{"formula": "PdTl2Cl4", "sg": "P4/mmm", "xc": "r2SCAN+rVV10", "E_above_hull [meV/atom]": 11, "cohesive energy (E_coh) [eV atom⁻¹]": 3.07, "volumetric mass density [g/cc]": 5.26, "formation energy E_f calculated with spin–orbit coupling (SOC) [eV atom⁻¹]": -0.964}
{"formula": "RbTl3Se2O8", "sg": "P-3m1", "xc": "DFT (r2SCAN)", "E_above_hull [meV/atom]": 10, "cohesive energy (E_coh) [eV atom⁻¹]": 3.54, "volumetric mass density [g/cc]": 6.08, "formation energy E_f calculated with spin–orbit coupling (SOC) [eV atom⁻¹]": -1.018}
{"formula": "SnTiMnO6", "sg": "P42nm", "xc": "r2SCAN+U", "E_above_hull [meV/atom]": 44, "volumetric mass density [g/cc]": 5.53, "formation energy E_f calculated with spin–orbit coupling (SOC) [eV atom⁻¹]": -2.326}
{"formula": "Ti3CaSr2O9", "sg": "P4/mmm", "xc": "DFT (r2SCAN)", "E_above_hull [meV/atom]": 23, "cohesive energy (E_coh) [eV atom⁻¹]": 6.45, "volumetric mass density [g/cc]": 4.73}
{"formula": "PuMnF6", "sg": "Fm-3m", "xc": "r2SCAN+U", "E_above_hull [meV/atom]": 58, "volumetric mass density [g/cc]": 4.51, "formation energy E_f calculated with spin–orbit coupling (SOC) [eV atom⁻¹]": -3.507}
{"formula": "Na5CuO2(OH)2", "sg": "Pnma", "xc": "DFT (r2SCAN)", "E_above_hull [meV/atom]": 0.0, "cohesive energy (E_coh) [eV atom⁻¹]": 3.45, "volumetric mass density [g/cc]": 2.60}
{"formula": "Ti2VP3O12", "sg": "R-3c", "xc": "r2SCAN+U", "E_above_hull [meV/atom]": 15, "volumetric mass density [g/cc]": 3.23}
{"formula": "LiPbGdSe3", "sg": "C2/m", "xc": "r2SCAN+rVV10", "E_above_hull [meV/atom]": 41, "cohesive energy (E_coh) [eV atom⁻¹]": 4.32, "volumetric mass density [g/cc]": 6.65, "formation energy E_f calculated with spin–orbit coupling (SOC) [eV atom⁻¹]": -1.423}
{"formula": "NaLiPaI6", "sg": "P-31c", "xc": "r2SCAN+rVV10", "E_above_hull [meV/atom]": 12, "cohesive energy (E_coh) [eV atom⁻¹]": 3.30, "volumetric mass density [g/cc]": 4.89, "formation energy E_f calculated with spin–orbit coupling (SOC) [eV atom⁻¹]": -1.251}
{"formula": "Sr3P14", "sg": "P21/c", "xc": "DFT (r2SCAN)", "E_above_hull [meV/atom]": 3, "cohesive energy (E_coh) [eV atom⁻¹]": 3.67, "volumetric mass density [g/cc]": 2.85}
{"formula": "CsNbP2O8", "sg": "C2/m", "xc": "DFT (r2SCAN)", "E_above_hull [meV/atom]": 0.0, "cohesive energy (E_coh) [eV atom⁻¹]": 5.67, "volumetric mass density [g/cc]": 3.40}
{"formula": "WPuCsO6", "sg": "Imma", "xc": "DFT (r2SCAN)", "E_above_hull [meV/atom]": 59, "cohesive energy (E_coh) [eV atom⁻¹]": 5.82, "volumetric mass density [g/cc]": 7.08, "formation energy E_f calculated with spin–orbit coupling (SOC) [eV atom⁻¹]": -2.645}
{"formula": "Cs3F5", "sg": "Fdd2", "xc": "DFT (r2SCAN)", "E_above_hull [meV/atom]": 48, "cohesive energy (E_coh) [eV atom⁻¹]": 3.01, "volumetric mass density [g/cc]": 4.48}
{"formula": "Mg2Li3SbO6", "sg": "C2/m", "xc": "DFT (r2SCAN)", "E_above_hull [meV/atom]": 9, "cohesive energy (E_coh) [eV atom⁻¹]": 4.67, "volumetric mass density [g/cc]": 4.20, "formation energy E_f calculated with spin–orbit coupling (SOC) [eV atom⁻¹]": -2.355}
{"formula": "ZrBr4", "sg": "C2/c", "xc": "r2SCAN+rVV10", "E_above_hull [meV/atom]": 0.0, "cohesive energy (E_coh) [eV atom⁻¹]": 3.96, "volumetric mass density [g/cc]": 4.25, "measured": "ZrBr4 (Pa-3): cohesive energy 3.75 eV per atom (heats of formation); ZrBr4 (cubic, Pa-3): density 3.98 g/cm³ (298 K)"}
{"formula": "TiSc2Na3S6", "sg": "C2/m", "xc": "DFT (r2SCAN)", "E_above_hull [meV/atom]": 13, "cohesive energy (E_coh) [eV atom⁻¹]": 4.67, "volumetric mass density [g/cc]": 2.81}